When monoclinic sodium uranium titanium selenide Na₂UTiSe₄ (P2/m) is calculated with DFT (r2SCAN), the net magnetic moment μ is 0.50 μ_B/atom.

We ran r2SCAN+U+rVV10 on the (331) face of cubic titanium vanadium oxide TiV₂O₄ (Fd-3m) and found that its surface energy per unit area is 1.99 J/m^2.

We ran r2SCAN+rVV10 on orthorhombic GeSeCl₂ (Pnna) and found that its EFG V_zz (Ge) is -3.94 ×10²¹ V/m², its Ge quadrupolar asymmetry parameter η_Q is 0.77, its Ge NQCC (absolute value) is 18.7 MHz, its highest ν_NQR(Ge) is 2.96 MHz, its EFG V_zz (Se) is -48.6 ×10²¹ V/m² and its Se quadrupolar asymmetry parameter η_Q is 0.31.

When tetragonal Mo-Pd-Zn compound MoPd₆Zn (P4/mmm) is calculated with DFT (r2SCAN), the E_f is -0.22 eV/atom.